Computed values

| Crystal | Symmetry | Theory | Remark | Result |
|---|---|---|---|---|
| Al1 Cd2 | I4/mmm | r2SCAN | - | unit cell volume (6 atoms) 126.4 Å³; volume per atom 21.07 Å³ |
| TaPd2Cu | P4/mmm | EAM (force field) | - | unit cell volume (4 atoms) 60.55 Å³ |
| CaAl2HfO6 | R32 | LDA | - | unit cell volume (hexagonal axes, Z = 3) 284.1 Å³ |
| YIn2Ga6 | P6/mmm | PET-OMat-S (machine-learned potential) | - | unit cell volume (Z = 1) 192.8 Å³ |
| B3 Ba6 Bi1 S12 | P21/c | optB86b-vdW | - | unit cell volume (Z = 4) 2208 Å³ |
| NiCuSi2 | Pmmn | r2SCAN | - | unit cell volume 201.1 Å³; number of formula units Z 4 |
| Cu3 Mg2 Mn1 | R-3m | r2SCAN | - | unit cell volume (hexagonal axes, 18 atoms) 270.4 Å³ |
| YRh3B2 | P6/mmm | PBEsol | - | unit cell volume (Z = 1) 77.16 Å³ |
| Ba3 Fe2 O6 | Cmce | r2SCAN+U | - | unit cell volume (Z = 4) 781.0 Å³ |
| Nb8Mo7SbO32 | Fmm2 | HSE06 | - | unit cell volume 2298 Å³; number of atoms in the cell 192 |
| Bi1 Li1 Sr1 | I41md | PBEsol | - | unit cell volume (Z = 4) 354.7 Å³; volume per atom 29.56 Å³ |
| As2 Ge1 Se2 Sn1 | Pnna | PET-OMat-S+D3(BJ) (machine-learned potential) | - | unit cell volume 648.0 Å³; number of atoms in the cell 24 |
| ZrTe2 | P-31c | r2SCAN+D4 | - | unit cell volume 2608 Å³; number of atoms in the cell 78; volume per atom 33.44 Å³ |
| C1 Hf4 N3 | Pm-3m | LAK | - | unit cell volume (Z = 1) 95.71 Å³ |
| Al1 Co3 Ni1 Si3 | P1 | r2SCAN | - | unit cell volume (16 atoms) 173.9 Å³ |
| Gd1 La2 O3 | P-3m1 | SevenNet-l3i5 (machine-learned potential) | - | unit cell volume (Z = 1) 98.98 Å³ |
| Ga2 Sc2 Zr1 | P4/mbm | PBEsol | - | unit cell volume (10 atoms) 194.2 Å³; volume per atom 19.42 Å³ |
| Al3 Ni1 Ti2 | R-3m | HISS | - | unit cell volume (hexagonal axes, Z = 3) 261.6 Å³ |
| Pt1 Rb1 Te3 U1 | Cmcm | r2SCAN+rVV10 | - | unit cell volume 767.0 Å³; number of formula units Z 4 |
| Mo1 Nb5 Sn2 | P-4m2 | PBEsol | - | unit cell volume 142.4 Å³; number of formula units Z 1 |
| In1 Pt1 Sc1 | P-62m | r2SCAN | - | unit cell volume (Z = 3) 174.6 Å³ |
| Fe1 Ru2 Sc3 | P4/mmm | MACE-MPA-0 (machine-learned potential) | - | unit cell volume (6 atoms) 98.68 Å³; volume per atom 16.45 Å³ |
| Ag1 F4 Fe1 | R-3 | r2SCAN | - | unit cell volume (hexagonal axes, 54 atoms) 709.0 Å³ |
| Mg3 Mn1 Ni2 | Fd-3m | r2SCAN | - | unit cell volume 1504 Å³; number of formula units Z 16 |
| Mo3 Se8 W1 | Imm2 | r2SCAN+D3(BJ) | - | unit cell volume (24 atoms) 491.6 Å³ |
| C2H4N4 | P21/c | r2SCAN+rVV10 | - | unit cell volume (40 atoms) 396.3 Å³; volume per atom 9.908 Å³ |
| Ag3 Co4 Ru1 | P1 | r2SCAN | doubtful: it relaxed to a cell whose proportions differ from the given one's by over 8% | unit cell volume (Z = 1) 111.0 Å³; volume per atom 13.88 Å³ |
| Ba1 Cu1 N1 | C2/c | r2SCAN | - | unit cell volume (Z = 12) 743.4 Å³; volume per atom 20.65 Å³ |
| Cu2 Hf2 In2 S1 Se5 | Pm | PBEsol | - | unit cell volume 273.3 Å³; number of formula units Z 1; volume per atom 22.77 Å³ |
| Cl3 K2 Tl1 | C2/m | r2SCAN+rVV10 | - | unit cell volume (60 atoms) 1588 Å³ |
| Al2 N4 Sc1 Y1 | Pm | PBE | - | unit cell volume 104.5 Å³; number of atoms in the cell 8 |
| C1 Ge3 Si2 Sn2 | Cmm2 | SOGGA | - | unit cell volume (16 atoms) 334.1 Å³ |